According to DFT-PBEsol, Au2 Co1 Cu1 (space group C2/m, No. 12) has a volume of the unit cell (8 atoms) of 116.1 Å³.

According to r2SCAN+U, Cl6 Mg1 Rb1 V1 (space group P312, No. 149) has a volume of the unit cell (Z = 1) of 259.0 Å³.

According to PBE+U, Co1 Cr3 Na4 O8 (space group P2/m, No. 10) has a volume of the unit cell of 167.2 Å³ and a number of atoms in the cell of 16.

According to PET-MAD-S 1.6 (machine-learned potential), Ga1 K1 Te2 (space group I-42d, No. 122) has a volume of the unit cell of 579.9 Å³ and a number of atoms in the cell of 16.

At the hybrid DFT (HSE06) level, Br6 Hf1 Rb2 (space group Fm-3m, No. 225) shows a volume of the unit cell of 1292 Å³ and a number of atoms in the cell of 36.

At the DFT (r2SCAN) level, P2 Sc1 V2 Zr1 (space group I4mm, No. 107) shows a volume of the unit cell of 184.1 Å³ and a number of atoms in the cell of 12.

At the MACE-MPA-0 (machine-learned potential) level, Ba1 Ca2 O1 Sb2 Sr1 (space group I4mm, No. 107) shows a volume of the unit cell (Z = 2) of 413.5 Å³ and a volume per atom of 29.54 Å³.

At the DFT (r2SCAN) level, Ni1 S4 Ti2 (space group C2/m, No. 12) shows a volume of the unit cell (14 atoms) of 224.2 Å³.

At the PET-OMAD-S (machine-learned potential) level, Ga8 La1 Na1 (space group C2/m, No. 12) shows a volume of the unit cell (20 atoms) of 395.2 Å³ and a volume per atom of 19.76 Å³.

At the DFT-PBEsol level, clausthalite (PbSe) shows a volume of the unit cell of 227.4 Å³ and a number of formula units Z of 4.

According to AM05, face-centered cubic Mo has a volume of the unit cell of 61.82 Å³, a number of atoms in the cell of 4 and a volume per atom of 15.46 Å³.

According to DFT (r2SCAN), Pd9 Ti2 Tm1 (space group P4/mmm, No. 123) has a volume of the unit cell of 184.2 Å³, a number of formula units Z of 1 and a volume per atom of 15.35 Å³.